{"formula": "hexagonal SnIrLu", "sg": "P-62m", "xc": "r2SCAN+rVV10, from the optical spectrum", "plasma frequency of the conduction electrons [eV]": 3.84}
{"formula": "tetragonal Al₂Ru₃", "sg": "I4/mmm", "xc": "r2SCAN, from the optical spectrum", "plasma frequency of the conduction electrons [eV]": 4.56}